Calculations on YOF [P21/c] (at 600 K) with r²SCAN yield a κL,a of 2.7 W/(m·K), a b-direction phonon thermal conductivity kph of 3.5 W/(m·K) and a lattice thermal conductivity along the c axis of 4.6 W/(m·K).
Calculations on AuInZr [P6₃mc, #186] with SevenNet-l3i5 (machine-learned potential) yield a lowest q = 0 optical phonon frequency ν_opt (minus sign if imaginary) of 55.61 cm^-1.
Calculations on As (0001) (R-3m) grown on ZrSi₂ (001) (Cmcm) with r2SCAN+rVV10 yield a work of separation of 0.80 J/m2, a minimum atom–atom distance between film and substrate of 2.42 Å and a CPD of -0.11 eV.
Calculations on Zr vacancy in Hf2ZrPt4Sb4 [I-42m] (in the growth that favours it most) with r2SCAN with HSE06 band edges (remark: further charges may be stable) yield a defect formation energy E^f for a mid-gap Fermi level of 2.98 eV.
Calculations on a neutral Ti-on-W antisite defect (Ti_W) in MoTaTiW [F-43m, #216] (vs. pure elements, 32 atoms/cell) with r²SCAN yield an E_f of 0.0 eV.
Calculations on CuF3 [P6322] (-3% biaxial strain in the (10-10) plane, other dimensions held) with sX-LDA yield a calculated direct band gap of 0.531 eV.
Calculations on Mg₂P₂Rh₅Sn [P4/mbm, #127] with r²SCAN yield an unscreened free-carrier plasma energy ħω_p of 4.28 eV, a lowest of the three principal unscreened plasma energies of 2.60 eV, a lowest-energy plasmon of 19.21 eV, a percentage of solar radiation absorbed by an opaque slab of 45 %, a daylight transmission at 10 nm thickness of 30 % and a hyperbolic window width of 0.00 eV.
With r2SCAN+rVV10 with HSE06 band edges, we obtain for Pbca ZnSb(100) on I4mm BaSrTi2O6(110) [perovskite (100)] a hole barrier from ZnSb into BaSrTi₂O₆ of 2.04 eV.
Calculations on Bi₂PbS₄ [Pnma, #62] with r2SCAN+rVV10 yield a heat capacity per unit mass at constant volume and 298 K of 0.221 J/(g K).
With r2SCAN+rVV10, we obtain for Ir₂Si (100) (Pnma) grown on BaTe (100) (Fm-3m) a minimum atom–atom distance between film and substrate of 2.66 Å and a dipole-induced potential shift at the interface of 1.41 eV.
Calculations on amorphous iron-molybdenum-silicon-boron (62 at.% Fe, 7 at.% Mo, 10 at.% Si and 21 at.% B) with r²SCAN (remark: a learned potential made the glass) yield a harmonic lattice specific heat CV at 500 K of 0.501 J/(g K) and a harmonic lattice specific heat CV at 600 K of 0.511 J/(g K).
With HSE, we obtain for the Hf–K complex (Hf_Si–Kᵢ) in α-quartz O₂Si (remark: the host may rearrange around Hf_Si–K_i(-1); shallow levels aren't counted) a minimum stable defect charge q of -1 e.
Calculations on Ir₅MgTi₄ [P4/mmm, #123] with r²SCAN yield a C11 of 383 GPa, a C12 of 114 GPa, a C13 of 156 GPa, a C33 of 259 GPa, a C44 of 91.9 GPa and a C66 of 87.4 GPa.
With r2SCAN and r2SCAN+rVV10, we obtain for CaHAsO4·2H2O [Cc] a highest polar LO phonon frequency of 3604 cm^-1.
Calculations on C₈H₁₂N₂NiO₄S [Pmc2₁, #26] with r2SCAN+rVV10 yield a volume scaling exponent of the magnetic moment of 0.00 and a B of 38.5 GPa.
With r2SCAN+rVV10, we obtain for GeS₆Sn₄ [Cc, #9] (remark: elastically unstable) a C11 of 40.0 GPa, a C12 of 18.2 GPa, a C13 of 14.1 GPa, a C22 of 39.9 GPa, a C23 of 11.7 GPa and a C33 of 48.4 GPa.